Calculated properties

Crystal, Space group, Functional, Result, measured
AuBa8O2, #12, r2SCAN+rVV10, distance to the convex hull 24 meV atom⁻¹; cohesive energy Ec 3.64 eV atom⁻¹; volumetric mass density 3.95 g/cm^3; formation energy per atom including spin-orbit coupling -1.151 eV atom⁻¹, -
rhombohedral USrO4, -, DFT (r2SCAN), distance to the convex hull 0.0 meV atom⁻¹; cohesive energy Ec 6.55 eV atom⁻¹; volumetric mass density 7.86 g/cm^3; formation energy per atom including spin-orbit coupling -3.485 eV atom⁻¹, "formation enthalpy -3.394 eV/atom (α, 298 K, solution calorimetry)"
C12H19NOZn, #2, r2SCAN+rVV10, distance to the convex hull 121 meV atom⁻¹; cohesive energy Ec 4.47 eV atom⁻¹; volumetric mass density 1.49 g/cm^3, -
ordered K0.5Li0.5SnCl3, #1, r2SCAN+rVV10, distance to the convex hull 51 meV atom⁻¹; cohesive energy Ec 3.32 eV atom⁻¹; volumetric mass density 2.88 g/cm^3; formation energy per atom including spin-orbit coupling -1.580 eV atom⁻¹, -